DFT results

tetragonal cesium tin lead bromide Cs2SnPbBr6 (#83)
functional: mBEEF
remark: doubtful: it includes the strain energy of another functional's geometry
excess enthalpy over a mechanical mixture of P4/mbm CsPbBr3 and P4/mbm CsSnBr3: 1.374 meV atom⁻¹